Formula & Space group & Method & Result \\
\hline
orthorhombic Cd₂Na₂F₇ & Cmmm & r²SCAN & electron occupation of the 4d subshell per cadmium atom 9.9; centroid of the occupied Cd 4d PDOS (E_F = 0) -4.96 eV; electron occupation of the 2p subshell per fluorine atom 5.7; centroid of the occupied F 2p PDOS (E_F = 0) -1.54 eV \\
tetragonal InHfRu₂ & P4/mmm & r²SCAN & ħω_p 4.62 eV; root-mean-square Fermi velocity 5.26 ×10⁵ m/s; ρ_0λ product 12.6 ×10⁻¹⁶ Ω m²; plasma frequency along the direction where it is lowest 4.15 eV; max. plasma freq. 5.43 eV; resistivity × MFP along the best axis 9.86 ×10⁻¹⁶ Ω m² \\
AgSO4 & Pnma & r²SCAN & d_NN(S–O) 1.45 Å; d_NN(Ag–O) 2.16 Å \\
monoclinic AgRb₂Cl₇ & C2/m & r2SCAN+rVV10 & average atomic basin volume of rubidium from Bader analysis 27.9 Å^3; average atomic basin volume of silver from Bader analysis 16.0 Å^3; average atomic basin volume of chlorine from Bader analysis 29.9 Å^3 \\